Crystal; Symmetry; System; Method; Remark; Result
GaInAg2Se4; No. 82; Ag_In center; DFT-HSE06; -; "(-/2-) CTL above the VBM 0.82 eV; (-/2-) CTL below the CBM 0.36 eV"
β-Si3N4; -; C_N–Si_N center; DFT-HSE06; "the host may rearrange around C_N–Si_N(+4); C_N–Si_N(+4) may not be converged; the host may rearrange around C_N–Si_N(+2)"; "(4+/2+) CTL above the VBM 0.06 eV; (4+/2+) CTL below the CBM 5.72 eV"